First-principles data

Calculations on SrNiTeO<sub>6</sub> in P312 with MACE-MPA-0+D3(BJ) (machine-learned potential) yield a conventional cell volume (9 atoms) of 120.0 Å³ and a volume per atom of 13.34 Å³. With SevenNet-0+D3(BJ) (machine-learned potential), we obtain for Bi<sub>2</sub>Te<sub>2</sub>S in C2/m a conventional cell volume of 305.9 Å³ and a number of atoms in the cell of 10. Calculations on GaSiO3 in P1 with r²SCAN yield a conventional cell volume (Z = 2) of 149.5 Å³. With HSE06, we obtain for Cs2ZnSnSe4 in I-42m a cell volume V (Z = 2) of 531.9 Å³. With r2SCAN+rVV10, we obtain for AgIn<sub>3</sub>As<sub>2</sub>S<sub>2</sub> in P-4m2 a unit cell volume (Z = 1) of 209.2 Å³. Calculations on Cu<sub>2</sub>O in I4/mmm with HSE06 yield a unit cell volume (24 atoms) of 338.4 Å³. With vdW-DF2, we obtain for Ti<sub>3</sub>HfCN<sub>3</sub> in P4/mmm a conventional cell volume (8 atoms) of 88.34 Å³. Calculations on RbPaSe<sub>3</sub> in R-3m with r2SCAN+rVV10 yield a unit cell volume (hexagonal axes, 45 atoms) of 1561 Å³. With r2SCAN+rVV10, we obtain for CaAgBiTe<sub>3</sub> in P3m1 a unit cell volume (Z = 1) of 183.5 Å³. With PBEsol, we obtain for ordered Cs<sub>0.25</sub>Rb<sub>0.75</sub>H in Pm-3m a cell volume (8 atoms) of 219.5 Å³ and a volume per atom of 27.43 Å³. With GFN1-xTB (tight binding), we obtain for InGa<sub>5</sub>AlP<sub>7</sub> in R3m a cell volume V (hexagonal axes) of 950.0 Å³ and a number of atoms in the cell of 42. With EAM (force field), we obtain for TaW<sub>2</sub> in Fmmm a volume of the unit cell of 197.4 Å³, a number of atoms in the cell of 12 and a volume per atom of 16.45 Å³. With vdW-DF3-opt1, we obtain for Y<sub>2</sub>FeZnC in P4/mmm a unit cell volume of 87.07 Å³, a number of formula units Z of 1 and a volume per atom of 17.41 Å³. With PBEsol, we obtain for Ga<sub>5</sub>PAs<sub>3</sub>Sb in Imm2 a unit cell volume of 464.3 Å³ and a number of formula units Z of 2. Calculations on Pd<sub>3</sub>FeAg<sub>2</sub> in P4/mmm with PBEsol (remark: doubtful: it relaxed to a cell whose proportions differ from the given one's by over 8%) yield a unit cell volume (6 atoms) of 88.66 Å³. Calculations on KSnSb in R3m with LDA yield a conventional cell volume (hexagonal axes) of 307.1 Å³ and a number of atoms in the cell of 9. Calculations on AgCu2 in P-3m1 with vdW-DF-cx yield a unit cell volume of 40.21 Å³ and a number of formula units Z of 1. Calculations on SnGeBi<sub>4</sub>Se<sub>8</sub> in C2/m with rev-vdW-DF2 yield a cell volume V of 780.1 Å³ and a number of atoms in the cell of 28. Calculations on Zn<sub>2</sub>As<sub>3</sub>Br in C2/c with PBEsol yield a unit cell volume (Z = 4) of 528.5 Å³ and a volume per atom of 22.02 Å³. With PBEsol, we obtain for Hf<sub>3</sub>SiO<sub>4</sub> in Imm2 a volume of the unit cell (Z = 2) of 193.9 Å³ and a volume per atom of 12.12 Å³. Calculations on K<sub>3</sub>NaS<sub>2</sub>O<sub>8</sub> in P-3m1 with PBE yield a cell volume of 211.2 Å³, a number of formula units Z of 1 and a volume per atom of 15.09 Å³. With r²SCAN, we obtain for RaAcPt<sub>2</sub> in P2<sub>1</sub>/m a unit cell volume of 238.6 Å³ and a number of formula units Z of 2. With PBE, we obtain for TlGaPAs in Pmm2 a conventional cell volume (Z = 1) of 103.9 Å³ and a volume per atom of 25.99 Å³. Calculations on Rn in P63/mmc with PET-MAD-S 1.6+D3(BJ) (machine-learned potential) yield a cell volume V of 132.8 Å³ and a number of atoms in the cell of 2. Calculations on SiGeO4 in P2/c with PET-OMat-S (machine-learned potential) yield a unit cell volume (12 atoms) of 104.3 Å³ and a volume per atom of 8.688 Å³. Calculations on ZnSnN<sub>2</sub> in P-4m2 with PBEsol yield a unit-cell volume (Z = 1) of 54.35 Å³. Calculations on Ag<sub>13</sub>In<sub>5</sub> in Pm with r²SCAN yield a unit-cell volume (18 atoms) of 337.5 Å³. With r2SCAN+rVV10, we obtain for SrHoInBr6 in P-31c a volume of the unit cell (Z = 2) of 659.3 Å³. With r²SCAN, we obtain for Cu<sub>5</sub>In in P4/mmm a conventional cell volume (Z = 1) of 78.78 Å³. Calculations on MoPt2-type WPt<sub>2</sub> with SevenNet-l3i5 (machine-learned potential) yield a conventional cell volume of 93.34 Å³, a number of atoms in the cell of 6 and a volume per atom of 15.56 Å³. With PBEsol, we obtain for Al<sub>8</sub>C<sub>2</sub>S<sub>3</sub>O<sub>5</sub> in P1 a volume of the unit cell (Z = 1) of 260.8 Å³ and a volume per atom of 14.49 Å³. Calculations on La<sub>2</sub>MnZnC in P4/mmm with r²SCAN yield a cell volume (Z = 1) of 111.7 Å³.